{"compound": "BeTe", "space_group": "F-43m", "system": "Bi_Te", "method": "r2SCAN, against HSE06's band edges", "defect's acceptor level, above the valence-band top [eV]": 0.91, "defect's deepest level, from the nearer band edge [eV]": 0.91}